DFT results

According to r2SCAN+rVV10, Rb6BrF5 (C2/m) has a hole mass (at 3° from [10−1]) of 3.2 m_e, a hole mass (at 3° from [101]) of 24 m_e and a hole mass (along b) of 32 m_e.
At the r2SCAN+rVV10 level, Fr2HCl (R-3m) shows a hole mass (in the ab plane) of 4.7 m_e and a hole mass (along c) of 9.8 m_e.
According to r2SCAN+rVV10, Cs2CaCl4 (I4/mmm) has a hole mass (in the ab plane) of 11 m_e and a hole mass (along c) of 6.0 m_e.
At the r2SCAN level, Pr3UO6Cl3 (P63/m) shows a hole mass (in the ab plane) of 1.4 m_e and a hole mass (along c) of 1.3 m_e.
At the r2SCAN+rVV10 level, K3Pr2AcSe6 (C2/m) shows a hole mass (along a) of 0.71 m_e, a hole mass (along b) of 0.72 m_e and a hole mass (normal to the ab plane) of 2.6 m_e.
At the r2SCAN+rVV10 level, CsPrHgSe3 (Cmcm) shows a hole mass (along a) of 0.36 m_e, a hole mass (along c) of 1.8 m_e and a hole mass (along b) of 2.5 m_e.
According to r2SCAN+rVV10, K3Pr2DyTe6 (C2/m) has a hole mass (along a) of 0.40 m_e, a hole mass (along b) of 0.40 m_e and a hole mass (normal to the ab plane) of 2.1 m_e.
According to r2SCAN+rVV10, C3H7NO2 (Pna21) has a hole mass (along c) of 4.3 m_e, a hole mass (along a) of 4.6 m_e and a hole mass (along b) of 7.8 m_e.